compound & space group & functional & remark & result \\
\hline
AlW4 & I4/m, no. 87 & DFT (PBEsol) & - & cell volume (Z = 2) 154.6 Å³ \\
AlBPSb & P3m1, no. 156 & PET-MAD-S 1.6 (machine-learned potential) & - & cell volume (Z = 1) 78.07 Å³ \\
SrAg2Se2 & P-3m1, no. 164 & rSCAN & - & volume of the conventional unit cell 124.4 Å³; number of formula units Z 1 \\
IrNi5 & Cmmm, no. 65 & HSE06 hybrid DFT & doubtful: the cell isn't fully relaxed & unit cell volume (Z = 2) 142.3 Å³ \\
ordered Ga0.2Al0.8P0.2As0.8 & R3m, no. 160 & GFN1-xTB (tight binding) & - & volume of the conventional unit cell (hexagonal axes, 30 atoms) 659.7 Å³; volume per atom 21.99 Å³ \\
SbAsSe4 & P-1, no. 2 & r²SCAN+D3(BJ) & - & volume of the unit cell 331.9 Å³; number of formula units Z 2; volume per atom 27.66 Å³ \\
Sn3SeS & Cmcm, no. 63 & DFT (PBEsol) & - & volume of the unit cell 504.5 Å³; number of formula units Z 4 \\
CrSi & P21/c & DFT (PBEsol) & - & volume of the conventional unit cell 93.20 Å³; number of formula units Z 4 \\
Sc2Rh3In & P-3m1, no. 164 & r2SCAN meta-GGA & - & cell volume V (Z = 2) 196.7 Å³; volume per atom 16.39 Å³ \\
Sr5Bi2Te2 & P21/c, no. 14 & r²SCAN+rVV10 & - & volume of the unit cell 670.7 Å³; number of formula units Z 2 \\
Ni2CuSn & I-4m2, no. 119 & BLYP & - & unit cell volume (Z = 2) 115.2 Å³; volume per atom 14.40 Å³ \\
Ta5Mn4Co & P4/mmm, no. 123 & DFT (PBEsol) & - & volume of the conventional unit cell 138.9 Å³; number of formula units Z 1 \\
R8 elemental silicon & R-3, no. 148 & DFT (PBEsol) & - & unit cell volume (hexagonal axes) 427.5 Å³; number of atoms in the cell 24; volume per atom 17.81 Å³ \\
Nb2ClF7 & Cm & r²SCAN+rVV10 & - & unit-cell volume 315.4 Å³; number of atoms in the cell 20 \\
KRbReBr6 & F-43m & r2SCAN meta-GGA & not the ground state & unit cell volume (36 atoms) 1161 Å³ \\
RuCo & Pm, no. 6 & DFT (PBEsol) & - & cell volume (8 atoms) 95.18 Å³ \\
ordered Cd0.5Mg0.5S & R3m, no. 160 & DFT (PBEsol) & - & unit cell volume (hexagonal axes) 283.8 Å³; number of atoms in the cell 12; volume per atom 23.65 Å³ \\
Ca3Cd & Pm-3m, no. 221 & r2SCAN meta-GGA & - & cell volume (Z = 1) 136.6 Å³ \\
ordered Ga0.875Al0.125As & F-43m, no. 216 & HSE06 hybrid DFT & - & conventional cell volume 1467 Å³; number of atoms in the cell 64 \\
ordered Na0.5Li0.5NbO3 & R3, no. 146 & DFT (PBE) & - & conventional cell volume (hexagonal axes) 352.8 Å³; number of atoms in the cell 30; volume per atom 11.76 Å³ \\
AlGeSb & P-3m1 & r²SCAN+SOC & - & conventional cell volume (Z = 2) 166.5 Å³; volume per atom 27.75 Å³ \\
PtNi & R-3m, no. 166 & HSE06 hybrid DFT & - & volume of the unit cell (hexagonal axes, 6 atoms) 81.64 Å³; volume per atom 13.61 Å³ \\
BaLa2SnO6 & R3, no. 146 & HSEsol+SOC & - & cell volume V (hexagonal axes, Z = 3) 491.5 Å³ \\
rutile magnesium difluoride & - & DFT-LDA & - & volume of the conventional unit cell 64.27 Å³; number of formula units Z 2 \\
PtNbS2Se2 & P3m1, no. 156 & PBE+D3(BJ) & - & unit cell volume 116.0 Å³; number of formula units Z 1; volume per atom 19.33 Å³ \\
BaSrAgZn & Amm2 & r2SCAN meta-GGA & - & unit cell volume (8 atoms) 272.8 Å³ \\
AcVO4 & P21/c, no. 14 & r²SCAN+U & - & volume of the unit cell (Z = 4) 358.6 Å³ \\
LiYSe2 & I41/amd, no. 141 & r2SCAN meta-GGA & - & conventional cell volume 373.6 Å³; number of atoms in the cell 16; volume per atom 23.35 Å³ \\
SrGaCl & P-3m1, no. 164 & r²SCAN+rVV10 & - & unit cell volume (6 atoms) 169.7 Å³; volume per atom 28.28 Å³ \\
Nb6InSn & Pm-3, no. 200 & DFT (PBE) & - & volume of the conventional unit cell (Z = 1) 150.7 Å³ \\
LaB2C2 & P4/mbm, no. 127 & r2SCAN meta-GGA & - & unit-cell volume 116.2 Å³; number of formula units Z 2 \\
ordered Sc0.25Al0.75N & Pm-3m, no. 221 & DFT (PBEsol) & - & unit cell volume 73.44 Å³; number of atoms in the cell 8 \\